DFT (r2SCAN) gives monoclinic PrCrO₄Cl in C2/m a density of states effective mass for electrons of 2.8 m₀, a conduction band effective density of states Nc at 300 K of 1.1e+20 cm^-3, a splitting between the lowest and second-lowest conduction bands of 0.07 eV, a hole eff. mass of 1.7 m₀, a m*_DOS,h of 9.3 m₀ and a valence band effective density of states Nv at 300 K of 7.1e+20 cm^-3.
DFT (r2SCAN) gives triclinic Cr₁₉S₃₀ in P1̄ a D(EF) of 0.28 per eV per atom.
r2SCAN with HSE06 band edges predicts that Ga vacancy in Sr3Ga3SbSi2O14 in P321 has a zero-phonon line (ZPL) for electron capture at q = +1 of 2.90 eV, a lattice reorganization energy λ (e⁻ capture, initial q = +1) of 1.21 eV, an average phonon energy for electron capture in charge state +1 of 67 meV, a classical barrier height Eb for radiationless electron capture at defect charge +1 of 0.59 eV, a luminescence band maximum for radiative capture of an electron by the defect with charge +1 of 1.69 eV and a full width at half maximum of the emission band at 300 K for electron capture at charge +1 of 0.72 eV.
r2SCAN+rVV10 predicts that the cubic PtIn₂(111)/GaSe(0001) (P6₃/mmc) interface (remark: this method failed a lab check: work of separation) has an interfacial work of separation of 0.32 J m⁻².